Simulation summary

monoclinic TaHf2S4TeSe (space group Cm, monoclinic) / r2SCAN+D3(BJ) / mean atomic volume: 23.3 Å^3/atom
hexagonal YHI2 (space group P6_3/mmc, hexagonal) / HSE06 / calculated Eg (direct): 3.91 eV / calculated band gap including spin-orbit coupling: 3.44 eV